Calculated properties

Formula & Symmetry & System & Functional & Conduction-band effective mass [m_0] \\
\hline
BaSrAgSb & F-43m & - & r2SCAN+rVV10 & 0.17 \\
monoclinic K$_{3}$GaS$_{3}$ & P2$_{1}$/c & - & r2SCAN+rVV10 & 0.36 \\
monoclinic C$_{6}$H$_{2}$Cl$_{2}$O$_{4}$ & P2$_{1}$/c & pressure: 6 GPa & rVV10 & 2.48 \\
GeO & Cmce & - & rev-vdW-DF2 & 0.39 \\
tetragonal Ba$_{2}$ZrTiN$_{4}$ & P4mm & - & r2SCAN & 0.33 \\
tetragonal MgCdS$_{2}$ & I$\bar{4}$2d & - & PBEsol & 0.21 \\
tetragonal AgScTe$_{2}$ & P$\bar{4}$m2 & - & r2SCAN+rVV10 & 1.20 \\
SrCdZnO3 & P21/m & - & r2SCAN & 0.29 \\
trigonal CsFeInH$_{6}$ & P312 & - & r2SCAN & 1.40 \\
monoclinic ZnVSi$_{2}$O$_{6}$ & C2/c & - & r2SCAN+U & 0.50 \\
ruthenocene (C$_{10}$H$_{10}$Ru) & - & under +1.5% shear between [100] and [001] & rVV10 & 1.30 \\
orthorhombic NaAuNpTe$_{3}$ & Cmcm & - & r2SCAN+rVV10 & 2.70 \\
monoclinic C$_{4}$H$_{7}$N$_{3}$O$_{2}$ & P2$_{1}$/c & - & r2SCAN+rVV10 & 6.20 \\
Ba2HfSe2S2 & I4/mmm & - & r2SCAN+rVV10 & 0.29 \\
monoclinic Ga$_{3}$AlN$_{4}$ & Cm & - & LDA & 0.22 \\
orthorhombic BaYAgTe$_{2}$S & Cmcm & - & r2SCAN+rVV10 & 0.50 \\